First-principles data

ThRhGe in P6_3/mmc, #194; r2SCAN; cell volume 254.2 Å³; number of atoms in the cell 12
La8Sb3As2S3 in C2/m; PET-OMat-S (machine-learned potential); unit cell volume (32 atoms) 967.8 Å³
Fe3Ni2 in Fmmm, #69; EAM (force field); unit cell volume (Z = 4) 225.1 Å³
As2Se3 in C2/m, #12; r2SCAN+D3(BJ); conventional cell volume 481.2 Å³; number of atoms in the cell 20
AgGa3As2Te2 in P-4m2, #115; r2SCAN+rVV10; unit cell volume 209.1 Å³; number of atoms in the cell 8
Cs2PdC2 in P-3m1, #164; PET-OMat-S (machine-learned potential); volume of the conventional unit cell 151.9 Å³; number of atoms in the cell 5
cubic CaRuO3 in Pm-3m; HSE12s; volume of the conventional unit cell 57.18 Å³; number of formula units Z 1
In3Sn in Fm-3m, #225; r2SCAN; conventional cell volume 430.9 Å³; number of formula units Z 4
YInI in P-3m1, #164; rev-vdW-DF2; unit cell volume 195.7 Å³; number of formula units Z 2
Rb2TcBr6 in Fm-3m, #225; r2SCAN+rVV10; volume of the conventional unit cell 1126 Å³; number of atoms in the cell 36
AgZnGa2 in P4/mmm, #123; r2SCAN; unit cell volume 66.20 Å³; number of atoms in the cell 4
CaLa3Rh2Si6 in P6/mmm, #191; r2SCAN; volume of the unit cell (12 atoms) 257.2 Å³; volume per atom 21.43 Å³
Y4As2S3 in P-6m2, #187; PBEsol; volume of the unit cell (9 atoms) 221.4 Å³
YZrIr2Al in F222, #22; HISS; cell volume V 393.8 Å³; number of formula units Z 4
ThTe3 in P2_1/m, #11; rev-vdW-DF2; volume of the unit cell (Z = 2) 281.2 Å³
Pt2ZnCu5 in I4/mmm, #139; PBEsol; volume of the unit cell 200.1 Å³; number of formula units Z 2
NbIrCo2 in P4/mmm, #123; r2SCAN; cell volume (Z = 1) 51.43 Å³; volume per atom 12.86 Å³
La3Cu4P4F2 in I4/mmm, #139; r2SCAN; conventional cell volume (Z = 2) 435.0 Å³
α-La(IO3)3; r2SCAN; unit-cell volume (Z = 12) 2440 Å³
trigonal Cs3Bi2Cl9 in P-3m1; MS-PBEl; unit cell volume (14 atoms) 543.8 Å³
BeCu3Te4 in P-43m, #215; SevenNet-0 (machine-learned potential); cell volume (Z = 1) 197.8 Å³
InSb3Te6 in Pm, #6; PBE+D3(BJ); cell volume V 311.5 Å³; number of formula units Z 1
Si4CSn3 in Cm, #8; HSE06; volume of the unit cell 327.5 Å³; number of atoms in the cell 16
UPtGe in Pnma, #62; r2SCAN; volume of the conventional unit cell (Z = 4) 241.1 Å³
NaLiGa2Te4 in I-4; r2SCAN; cell volume 517.8 Å³; number of formula units Z 2
CoNiFe6 in Cmmm, #65; PBEsol; unit cell volume (16 atoms) 174.8 Å³; volume per atom 10.92 Å³
Sr4PbO5 in I4, #79; r2SCAN; volume of the unit cell (20 atoms) 346.6 Å³
In2HfSe3 in P2_1/m, #11; rev-vdW-DF2; unit cell volume (12 atoms) 327.3 Å³
face-centered cubic Rh; PBEsol; unit-cell volume (4 atoms) 53.99 Å³; volume per atom 13.50 Å³
PdAgSn6 in R-3, #148; HSE06; cell volume (hexagonal axes) 599.0 Å³; number of atoms in the cell 24; volume per atom 24.96 Å³
Ca3Pd4Ge4 in Immm, #71; r2SCAN; volume of the unit cell 448.1 Å³; number of formula units Z 2; volume per atom 20.37 Å³
Pd2AuAgSn in P3m1, #156; r2SCAN; unit cell volume (5 atoms) 94.50 Å³